r2SCAN with HSE06 band edges run on Co/HfSiO4 interface (remark: a learned potential made the glass; doubtful) finished: p-type SBH = 4.314 eV
OFR2 run on Ir2In3 in #164 finished: electronic DOS in a window of about ±0.4 eV centered on the Fermi energy = 0.544 states/eV per atom